Compound & Symmetry & Case & Method & Remark & Result \\
\hline
ilmenite-type TiSnO$_{3}$ & - & hydrogen in an interstitial position, growth conditions most conducive to defect formation & r²SCAN+rVV10 with HSE06 band edges & further charges may be stable & formation energy at the VBM for charge state -1 2.80 eV \\
W$_{3}$Te$_{2}$Se$_{4}$ & P$\bar{6}$m2, No. 187 & niobium substitutional on tungsten, 2h position, fractional coordinates 1/3, 2/3, 0.33, in the growth environment where the defect forms most easily & r²SCAN+rVV10 with HSE06 band edges & - & formation energy at the VBM for charge state 0 0.00 eV; formation energy at the VBM for charge state -1 0.08 eV \\